crystal  symmetry  functional  result
Co₅ZrP₂  Immm, no. 71  r2SCAN with spin–orbit coupling  orbital moments (spins along c, Zr) -0.001 μB
Ta2Mn3Ge  P63/mmc  r2SCAN with spin–orbit coupling  orbital moments (spins along a, Ta) -0.013 μB